1. NaZn2(SO3)2(OH)·H2O in P-1, triclinic: r²SCAN+rVV10 elastic constant (C24) -10.7 GPa, elastic constant (C25) -0.7 GPa, elastic constant (C26) 1.5 GPa, elastic constant (C34) -12.7 GPa, elastic constant (C35) -0.4 GPa, elastic constant (C36) 4.8 GPa
2. barium gallium germanide (Ba2Ga2Ge) in C2/m, monoclinic: DFT (r2SCAN) elastic constant (C46) -0.1 GPa
3. Sc5RuIn4 intermetallic in P4/mmm, tetragonal: DFT (r2SCAN) elastic constant (C11) 127 GPa, elastic constant (C12) 47.0 GPa, elastic constant (C13) 75.3 GPa, elastic constant (C33) 79.7 GPa, elastic constant (C44) 63.1 GPa, elastic constant (C66) 51.3 GPa
4. La6NiRhIn2 intermetallic in P-1, triclinic: DFT (r2SCAN) elastic constant (C44) 9.9 GPa, elastic constant (C55) 10.2 GPa, elastic constant (C66) 9.1 GPa, elastic constant (C14) 0.5 GPa, elastic constant (C15) 7.0 GPa, elastic constant (C16) 1.2 GPa
5. Sc4N2S3 in C2/m: DFT (r2SCAN) elastic constant (C44) 63.5 GPa, elastic constant (C55) 38.9 GPa, elastic constant (C66) 70.3 GPa, elastic constant (C15) -12.0 GPa, elastic constant (C25) -2.9 GPa, elastic constant (C35) -2.8 GPa
6. bismuth iron gallium oxide (Bi2Fe2Ga2O9) in Pbam, orthorhombic: r²SCAN+U elastic constant (C44) 62.5 GPa, elastic constant (C55) 42.0 GPa, elastic constant (C66) 75.9 GPa
7. C24H20N2O12 in P-1, triclinic: r²SCAN+rVV10 elastic constant (C44) 11.5 GPa, elastic constant (C55) 6.8 GPa, elastic constant (C66) 6.8 GPa, elastic constant (C14) 2.2 GPa, elastic constant (C15) -3.6 GPa, elastic constant (C16) -2.7 GPa
8. tungsten iron boride (WFeB) in Pnma, orthorhombic: DFT (r2SCAN) elastic constant (C44) 221 GPa, elastic constant (C55) 167 GPa, elastic constant (C66) 253 GPa
9. SrCaLaBiO6 in Pc: DFT (r2SCAN) elastic constant (C11) 194 GPa, elastic constant (C12) 93.5 GPa, elastic constant (C13) 78.2 GPa, elastic constant (C22) 201 GPa, elastic constant (C23) 75.8 GPa, elastic constant (C33) 186 GPa
10. C2H9BKN in P21/c, monoclinic: r²SCAN+rVV10 elastic constant (C46) -0.9 GPa
11. TiNb3(PO4)6 in P1: r²SCAN+U elastic constant (C11) 155 GPa, elastic constant (C12) 55.4 GPa, elastic constant (C13) 58.4 GPa, elastic constant (C22) 154 GPa, elastic constant (C23) 57.7 GPa, elastic constant (C33) 68.2 GPa
12. MnC6O6N2H6S2F6 in P-1: r²SCAN+U+rVV10 elastic constant (C45) -0.6 GPa, elastic constant (C46) 1.2 GPa, elastic constant (C56) -1.0 GPa